MgYAl4 (#164) was studied in SCAN, where its ΔEf equals -0.29 eV per atom. Ba2CaCu2HgO6 (P4/mmm) was studied in r2SCAN+U, where its ΔEf equals -1.95 eV per atom. Fe3PtP4 (#6) was studied in r²SCAN, where its elastic constant C46 equals -9.8 GPa. Within rev-vdW-DF2, the (100) facet of WPd3 (#59) (4.5 Å film) (remark: doubtful) is found to have a work function Φ of 5.17 eV. CuIrO4 (#65) was studied in r²SCAN, where its calculated band gap equals 0.00 eV. Hf2ZrNi4Sb4 (#121) was studied in r²SCAN, where its k²_max (thickness-shear mode) equals 0.0 %, its largest thin-film piezoelectric coefficient e31,f equals 0.04 C/m2 and its maximum energy harvesting figure of merit equals 0.01 GPa. Rb3NpPu2Se6 (#12) was studied in r2SCAN+rVV10, where its magnetic moment per atom equals 1.17 μB per atom. Within DFT-LDA, CsGdTe2 (#194) is found to have a calculated band gap of 0.67 eV. Within r²SCAN, LaSm2SbO7 (Cmcm) is found to have a ΔEf of -3.19 eV per atom. Within r2SCAN+U, the (311) facet of K3Co2F7 (#5) (top layer KF, then Co and 2 F, from the bulk band edges) is found to have a surface electron affinity χ of 1.93 eV. Within HSE, Cs2FeTe2 (#72) is found to have a calculated band gap of 2.29 eV. Rb2Pu3ZrO12 (#8) was studied in r²SCAN, where its VB effective density of states at 300 K equals 3.9e+20 cm⁻³, its energy offset ΔE to the next same-spin valence band equals 0.10 eV and its energy offset to the valence-band maximum of the other spin channel equals 1.12 eV. Within PET-OMat-S (machine-learned potential), Pb4MgS3Se2 (#107) (on the lattice of Pb4CdS3Se2) is found to have a lowest zone-centre optic mode frequency (negative when imaginary) of -67.27 cm⁻¹. Within HSE, Au6In (#123) is found to have a lowest zone-centre optic mode frequency (negative when imaginary) of 45.82 cm⁻¹. In the lab, NO2 (solid, Im-3) at ambient pressure shows a density of 1.979 g/cm³ (78 K). nitrogen dioxide (#2) (at 1.5 GPa) was studied in HSE06+D3, where its lattice constant a equals 3.908 Å, its unit cell dimension b equals 3.863 Å, its cell length c equals 5.046 Å, its D_calc equals 2.108 g cm⁻³, its mean NN distance equals 1.188 Å and its d_min(O–first shell) equals 1.187 Å. Within WC, Pt6MgAl (#225) is found to have an average volume per atom of 14.9 Å³ per atom. ScNiPtZn (#119) was studied in r²SCAN, where its free-carrier plasma frequency equals 5.07 eV, its root mean square (RMS) electron velocity on the Fermi surface equals 6.65 ×10⁵ m/s, its product of electrical resistivity ρ and carrier mean free path λ equals 13.0 ×10⁻¹⁶ Ω m², its lowest Drude plasma frequency equals 3.54 eV, its maximum plasma energy ħω_p equals 7.23 eV and its ρ0λ along the best axis equals 6.22 ×10⁻¹⁶ Ω m². La2YBi3 (I4/mmm) was studied in r2SCAN+rVV10, where its average La Bader charge equals 1.54 e, its average Y Bader charge equals 1.72 e and its average Bi Bader charge equals -1.60 e. Within r²SCAN, ZrTiO4 (P2/c) is found to have a high-frequency edge of the phonon DOS of 850 cm⁻¹, a highest LO phonon frequency at Γ of 827 cm⁻¹, a DOS-weighted average phonon frequency ωav of 393 cm⁻¹, an equivalent Debye temperature for the first phonon frequency moment of 754 K, a largest phonon band gap of 0 cm⁻¹ and a zero-point energy (ZPE) of 73.1 meV per atom. Within GGA-PBEsol, AuCu2Ag (#123) is found to have a stiffness matrix element C13 of 145.7 GPa, a stiffness matrix element C33 of 168.2 GPa, a stiffness matrix element C44 of 76.76 GPa, a Voigt-Reuss-Hill Poisson ratio ν_VRH of 0.376, a polycrystalline P-wave velocity of 4.080 km s⁻¹ and a vt (polycrystal) of 1.817 km s⁻¹. Within r2SCAN+D4, an atomically thin sheet of copper sulfate (#11) (2 layers) (remark: not the ground state) is found to have a cleavage energy Ecl of 0.27 J/m2. Within r²SCAN, YCuS2 (P3m1) (at 300 K) is found to have a frequency at 50% cumulative lattice thermal conductivity of 42 cm⁻¹ and a frequency at 90% cumulative lattice thermal conductivity of 122 cm⁻¹. La11Fe4Ga9 (#65) was studied in r²SCAN, where its La 5d partial density of states at the Fermi level per eV per La atom equals 0.64, its La 4f partial density of states at the Fermi level per eV per La atom equals 0.11, its Fe 3d partial density of states at the Fermi level per eV per Fe atom equals 1.09, its Ga 4s partial density of states at the Fermi level per eV per Ga atom equals 0.024 and its Ga 4p partial density of states at the Fermi level per eV per Ga atom equals 0.45. Sr2Te5Se (Cmm2) was studied in B3LYP, where its median photon energy of the optical transitions equals 4.258 eV.